First-principles data

r²SCAN predicts that magnesium manganese phosphide (MgMn₆P₄) (P-6m2) has a mean Bader basin volume (Mg) of 5.5 Å³, a mean Bader basin volume (Mn) of 10.8 Å³ and a mean Bader basin volume (P) of 17.8 Å³.